Simulation summary

Q: What does AMSET without the carriers' screening of phonons (r2SCAN's bands fitted to HSE06's, with spin-orbit coupling) give for S$_{6}$Ta$_{3}$Y (P6$_{3}$22, #182) (temperature: 900, bands: hse06, carriers: holes, doping: 19)?
A: The Seebeck coefficient calculated with AMSET at 900 K and a hole concentration of 10¹⁹ cm⁻³ is 384 μV K⁻¹, the peak thermoelectric power factor (PF) for holes calculated with AMSET at 900 K is 23.1 μW/(cm K²), the doping-optimised p-type AMSET power factor along the most favourable axis at 900 K is 31.5 μW/(cm K²), the thermoelectric power factor (PF) anisotropy ratio, best/worst axis, with hole doping optimized for the best axis (AMSET, T = 900 K) is 5.8 and the peak p-type ZT at 900 K with an assumed lattice thermal conductivity is 1.17.